We ran G₀W₀@r2SCAN on CdZn₃Te₄ (space group #215) and found that its computed G0W0 band gap is 2.28 eV.
We ran G₀W₀@r2SCAN on TlF (space group #57) and found that its computed G0W0 band gap is 4.62 eV.
We ran G₀W₀@r2SCAN on Ba3Er2O5Cl2 (space group I4/mmm) (remark: 4f levels left out) and found that its computed G0W0 band gap is 5.89 eV.